Computed values

[DFT-r2SCAN] cubic TaWMoCr (F-43m, #216): shortest Ta–Cr distance = 2.70 Å, shortest Ta–Mo distance = 2.70 Å, shortest W–Mo distance = 2.70 Å
[DFT-r2SCAN] triclinic K2Se2O5 (P1, #1): shortest Se–O distance = 1.65 Å, shortest K–O distance = 2.61 Å